Calculated properties

silver metagermanate (Ag2GeO3) (space group Cmc21), (110) surface, terminated by Ag over O, from the bulk band edges
functional: r2SCAN meta-GGA
surface electron affinity (EA): 6.0 eV

Cs2Sb2Al2O7 (space group P-3m1), (10-11) surface, 8.7-Å-thick slab
functional: rSCAN
surface electron affinity (EA): 2.3 eV

Ba5Sb2OSe (space group P4/mmm), (001) surface, ending in Ba over Sb, from the bulk band edges
functional: HSE06 hybrid DFT
surface electron affinity (EA): 2.1 eV

chalcopyrite cadmium germanium arsenide, (101) surface, terminated by half a layer of As over Cd, from the bulk band edges
functional: HSE06 hybrid DFT
surface electron affinity (EA): 4.2 eV

C7H7KO6S (space group P-1), (001) surface, terminated by 2 O over K, from the bulk band edges
functional: r2SCAN+rVV10
surface electron affinity (EA): 2.8 eV

GdBiO4 (space group P21/c), (10-1) surface, ending in half a plane of O over 2 O, half a plane of O and Bi, from the bulk band edges
functional: r2SCAN meta-GGA
surface electron affinity (EA): 5.8 eV

Rb2NaMoF6 (space group Fm-3m), (111) surface, terminated by half a layer of Na over RbF3, from the bulk band edges
functional: r2SCAN+U
surface electron affinity (EA): -0.7 eV

Mg2Cd2TeSe3 (space group C2), (101) surface, terminated by Mg over Cd2TeSe3, from the bulk band edges
functional: HSE06 hybrid DFT
surface electron affinity (EA): 4.0 eV

Tl2HSBr, (100)-oriented film, approximately 12 Å thick, indexed in the unit cell of the ordered structure
functional: mTASK
electron affinity (EA): 1.4 eV

Ba2MgB2S6 (space group C2/m), (001) surface, terminated by Ba over 2 S, from the bulk band edges
functional: r2SCAN meta-GGA
surface electron affinity (EA): 2.6 eV

FrCuO (space group Cmcm), (100) surface, 15.2-Å-thick slab
functional: r2SCAN meta-GGA
surface electron affinity (EA): 1.4 eV

Si2BP (space group I-42d), (001) surface, ending in half a plane of BP over 2 Si, from the bulk band edges
functional: HSE06 hybrid DFT
surface electron affinity (EA): 4.5 eV

AgCuHgSiS4 (space group I-4), (112) surface, terminated by S over AgCuHgSi, from the bulk band edges
functional: HSE06 hybrid DFT
surface electron affinity (EA): 5.7 eV

KAlH4P4O14 (space group P-1), (010) surface, terminated by half a layer of KH2 over O, from the bulk band edges
functional: r2SCAN+rVV10
surface electron affinity (EA): 0.3 eV

Na2CN2 (space group C2/m), (20-1) surface, ending in N over Na, from the bulk band edges
functional: HSE06 hybrid DFT
surface electron affinity (EA): 0.6 eV

Ba2CaO2F2 (space group I4/mmm), (101) surface, ending in F over Ba, from the bulk band edges
functional: r2SCAN meta-GGA
surface electron affinity (EA): 0.2 eV